{"compound": "Pd7Ga", "space_group": "Fm-3m, #225", "method": "DFT (r2SCAN)", "product λ⟨ω²⟩ of EPC constant and mean square phonon frequency [meV²]": 65, "logarithmic average phonon frequency ω_log in r2SCAN, including any spin-orbit correction [meV]": 10.6}